AuAsTe2 (P2) by r2SCAN+rVV10 → energy above the convex hull 123 meV atom⁻¹, E$_{coh}$ per atom 2.90 eV per atom, density 7.27 g/cm³, formation energy per atom including spin-orbit coupling 0.086 eV per atom